First-principles data

PtHgF6 in R-3m / HSE06 hybrid DFT / calculated band gap: 2.40 eV
BeRbSbF6 in P21 / r2SCAN meta-GGA / calculated band gap: 5.87 eV